Computed values

When NaF2 (space group P-1) is calculated with r2SCAN+rVV10, the unit cell volume is 229.5 Å³, the number of atoms in the cell is 18 and the volume per atom is 12.75 Å³.
When B2 NbRu (space group Pm-3m) is calculated with DFT (PBE), the volume of the unit cell (Z = 1) is 31.87 Å³.